First-principles data

Crystal & Space group & Functional & Result \\
\hline
rhombohedral VNbCO & R3m, No. 160 & PET-OMAD-S (machine-learned potential) & volume of the unit cell (hexagonal axes, Z = 3) 120.7 Å³ \\
cubic Mg-Zr-Ir-In compound MgZrIrIn & F$\bar{4}$3m, No. 216 & hybrid DFT (HSE06) & volume of the unit cell (16 atoms) 284.6 Å³; volume per atom 17.79 Å³ \\